Compound; Symmetry; System; Method; Remark; Result
Sr2EuMoO6; P21/c; -; DFT-r2SCAN; -; compression modulus 128 GPa
SnMgGe2O6; R3; nanosheet, 3-layer stack; vdW-DF2; doubtful: this method may have relaxed the cell to another structure than the given one; cleaving energy 0.36 J m-2